## Pb2ZrSnO6 (I4mm)
MACE-MPA-0 (machine-learned potential) results
unit cell volume: 293.9 Å³
number of atoms in the cell: 20

## cubic ZrCuF6 (Fm-3m)
r²SCAN results
unit cell volume: 516.6 Å³
number of formula units Z: 4